Computed values

MACE-MPA-0+D3(BJ) (machine-learned potential) predicts that In8SeS7 (R3m) has a unit cell volume (hexagonal axes, 48 atoms) of 1320 Å³.